Simulation summary

* Ba2CoPtO6 [P-3m1]: r2SCAN+U unit cell volume 141.9 Å³, number of formula units Z 1
* InGa5TeSe2S3 [Cm]: rev-vdW-DF2 unit cell volume (Z = 2) 607.4 Å³
* delafossite CuAlO2 [R-3m]: PET-OMat-S (machine-learned potential) unit cell volume (hexagonal axes) 122.4 Å³, number of atoms in the cell 12
* YCuS2 [R-3m, #166]: r²SCAN unit cell volume (hexagonal axes, 12 atoms) 305.3 Å³
* HfSnGe2O8 [Cmmm, #65]: r2SCAN+rVV10 unit cell volume 258.0 Å³, number of atoms in the cell 24, volume per atom 10.75 Å³
* FeCo9Zn2 [P4/mmm, #123]: GGA-PBEsol unit cell volume 130.8 Å³, number of atoms in the cell 12
* Li3VO4 [P-43n, #218]: r2SCAN+U unit cell volume (16 atoms) 163.4 Å³
* MgZn2Se2Te [Cm]: r²SCAN unit cell volume (Z = 2) 310.2 Å³
* Mg6PtIn2 [P-62m, #189]: SCAN unit cell volume (Z = 1) 187.4 Å³, volume per atom 20.82 Å³
* CaTmCuSe3 [Cmcm]: r²SCAN unit cell volume (24 atoms) 545.3 Å³
* MgHgSn2Sb4 [I-4, #82]: HSE unit cell volume 1665 Å³, number of formula units Z 6
* MgPt5P [P4/mmm, #123]: GGA-PBEsol unit cell volume 105.0 Å³, number of atoms in the cell 7
* HfZrMoO6 [P1, #1]: SevenNet-l3i5 (machine-learned potential) unit cell volume (9 atoms) 104.8 Å³
* AlGa2N3 [Imm2]: rev-vdW-DF2 unit cell volume 134.7 Å³, number of atoms in the cell 12, volume per atom 11.23 Å³
* PbZrO3 [P4mm]: DFT-LDA unit cell volume (Z = 1) 70.09 Å³
* Li2MgGeTe4 [Pmn2_1, #31]: r²SCAN unit cell volume (16 atoms) 501.1 Å³